DFT results

tetragonal Hg3Zn2S5 [I-4m2] / r2SCAN+rVV10 / calculated smallest direct gap 0.579 eV